Crystal & Space group & System & Functional & Result \\
\hline
CsSmSn & P4/nmm & - & r²SCAN & crystal density 4.85 g/cc \\
tetragonal BiNbO4 (bismuth niobate) & I41/a, tetragonal & - & r²SCAN & m_e* 1.20 mₑ \\
rhombohedral RbSrBr3 & R-3c, rhombohedral & - & r²SCAN & formation energy per atom -2.24 eV atom⁻¹ \\
tetragonal TiPt3 & I4/mmm, tetragonal & - & r²SCAN & crystal density 17.39 g/cc; E_compound − E_competing phases 42 meV/atom; cohesive energy (E_coh) 6.31 eV atom⁻¹; N(E_F) 0.50 per eV per atom \\
trigonal LiZnNb3O9 & P3c1, trigonal & - & r²SCAN & atomic volume 11.6 Å³/atom \\
cubic Nb6GaTe(201) surface & Pm-3, cubic & - & GGA-PBEsol & E_vac − E_F 4.04 eV \\
tetragonal AgBaTeF & P4/nmm, tetragonal & - & r²SCAN & atomic volume 25.1 Å³/atom \\
WReAl & P4/mmm & - & r²SCAN & net magnetic moment μ 0.00 μ_B/atom \\
trigonal ZnB28N28 & P321, trigonal & gap: G0W0 & the Bethe-Salpeter equation (on r2SCAN's bands) & BSE binding energy of the lowest singlet exciton 1.222 eV; E(first bright exciton) − E(S_1) 0.000 meV; energy of the first non-dark singlet exciton relative to the lowest singlet 0.000 meV; total oscillator strength per unit volume of the lowest-energy bright exciton 1.58 per nm³; lowest bright exciton oscillator strength for optimally polarised light 2.4 per nm³; singlet–triplet energy gap ΔE_ST 1792.6 meV \\
cristobalite-type BAsO4 & I-4 & at 3 GPa & MS2 & m_e* 0.64 mₑ \\
rutile SnO2 & P42/mnm & +1.5% biaxial strain in the (001) plane & optB86b-vdW & hole effective mass (harmonic mean over directions) 1.464 mₑ; strain energy 4.398 meV/atom; average in-plane stress (σ_xx + σ_yy)/2 (tensile > 0) 4.030 GPa \\
LaCo3 & R-3m & - & r²SCAN & crystal density 7.24 g/cc; cohesive energy (E_coh) 4.56 eV atom⁻¹; N(E_F) 0.806 per eV per atom \\